Simulation summary

Calculations on CaTi(PO4)2 (C2/c, No. 15) with r²SCAN yield an average electron effective mass of 4.80 m0.
Calculations on Cs2TlLaO4 (I-4, No. 82) with r2SCAN+rVV10 shifted to the HSE06 gap yield a refractive index at 589 nm (E ⊥ c) of 1.98 and a RI at 589 nm (along c) of 1.89.